DFT results

Crystal	Space group	Case	Theory	Remark	Substitution energy [eV]
Y2IrPdC	P4/mmm	Lu-on-Y substitution (Lu(Y)), 1 out of 12	mBEEF	doubtful: it includes the strain energy of another functional's geometry	0.14
orthorhombic MgSiN2	Pna21	Cl substituting for N (site 2 of 2), 1 in 16	SevenNet-l3i5 (machine-learned potential)	-	4.95
V2Au3	P4/nmm	Cu-on-Au substitution (Cu(Au)) (site 2 of 3), 1 out of 24	GGA-PBEsol	not the ground state	0.26
La7Rh3	P63mc	Ir substituting for Rh, 1 in 12	r2SCAN+rVV10	doubtful: it includes the strain energy of another functional's geometry	-0.20
Sc5CoZn4	P4/mmm	Hg-on-Zn substitution (Hg(Zn)) (8-fold site), 1 out of 16	r²SCAN	-	-0.13
MgCd5SeTe5	Pm	S-on-Te substitution (S(Te)) (site 1 of 5), 1 out of 10	r²SCAN	-	-0.37
TiPdSi	Pnma	In-on-Si substitution (In(Si)), 1 out of 8	mBEEF	doubtful: it includes the strain energy of another functional's geometry	2.05
MoN	P6_3/mmc	Ta-on-Mo substitution (Ta(Mo)) (site 2 of 2), 1 out of 16	r2SCAN+SOC	doubtful: it includes the strain energy of another functional's geometry	-1.91
ordered Hg0.4Zn0.6S	Cm	Au-on-Zn substitution (Au(Zn)) (site 3 of 3), 1 out of 9	vdW-DF-C09	doubtful: it includes the strain energy of another functional's geometry	2.74
Nb6RuAu	Pm-3	Cu-on-Ru substitution (Cu(Ru)), 1 out of 4	MACE-MPA-0 (machine-learned potential)	-	1.11
Cu3Mo2O9	P-1	Br-on-O substitution (Br(O)) (site 3 of 9), 1 out of 18	r²SCAN	doubtful	2.46
ZrIrSn	P-62c	Cd substituting for Sn, 1 in 12	r2SCAN+SOC	doubtful: it includes the strain energy of another functional's geometry	0.93
TiZnIn2	P4/mmm	Cu-on-Zn substitution (Cu(Zn)), 1 out of 8	r2SCAN+SOC	doubtful: it includes the strain energy of another functional's geometry	-0.08
ordered Hf0.5Zr1.5CN	Pmm2	Nb-on-Zr substitution (Nb(Zr)) (site 3 of 3), 1 out of 12	GGA-PBEsol	-	0.97
Pt3Ni4Ge4	P3m1	Pd substituting for Pt (14-fold site), 1 in 9	MS-PBEl	doubtful: it includes the strain energy of another functional's geometry	-0.12
4H(b)-TaSe2	-	Bi-on-Ta substitution (Bi(Ta)) (site 1 of 2), 1 out of 16	r2SCAN+D3(BJ)	doubtful: the cells may differ in a second way, such as a distortion that only some of them made, so their differences needn't come from the stated change	3.37